{"formula": "MgBe2Se3", "sg": "Cc", "xc": "a calculation of effective masses (r2SCAN on HSE06's structure, without spin-orbit coupling)", "electron density-of-states effective mass [m_e]": 0.39, "valence-band DOS effective mass [m_e]": 1.43, "direction-averaged hole mass [m_e]": 0.78, "smallest splitting between the lowest and next conduction bands near the conduction band minimum [eV]": 1.49, "effective electron mass m_n* in the direction of lowest mass [m_e]": 0.31, "heaviest principal electron mass [m_e]": 0.57}